Computed values

Q: What does DFT-r2SCAN give for BaLuCuCoO5 (space group P4mm)?
A: The volume of the conventional unit cell (Z = 1) is 112.4 Å³.